Simulation summary

When As incorporated on the Fe sublattice (next to 4 Fe and 4 Si) in D03 Fe₃Si (1 in 24) is calculated with DFT (r2SCAN), the density of states within about 0.4 eV of the Fermi level is 0.615 states/eV per atom, the spin polarisation near the Fermi level is -37.75 %, the net spin moment of the cell is 52.19 μB and the largest spin moment on one atom is 2.743 μB.

When ZrV₆P₄ [P6̄m2] is calculated with DFT (r2SCAN), the field gradient Vzz (Zr) is -1.72 ×10²¹ V/m², the field gradient's asymmetry (Zr) is 0.00, the quadrupole coupling size (Zr) is 7.31 MHz and the highest NQR line (Zr) is 2.19 MHz.

We ran DFT (r2SCAN) on V₄GeC₂P [P6̄m2] and found that its permittivity at 633 nm (ε1) is -0.37 and its permittivity at 633 nm (ε2) is 18.

We ran r2SCAN+rVV10 on BiOBr on MgAl2Se4 and found that its binding energy is 11.17 meV/Å², its spacing is 3.551 Å and its interface dipole is -0.009 eV.